{"compound": "trigonal ordered Sn0.6Ge0.4S2", "space_group": "P-3m1", "method": "SOGGA", "CBM effective mass [mₑ]": 0.52}
{"compound": "monoclinic K3Np2PuSe6", "space_group": "C2/m", "method": "r²SCAN+rVV10", "CBM effective mass [mₑ]": 11.00}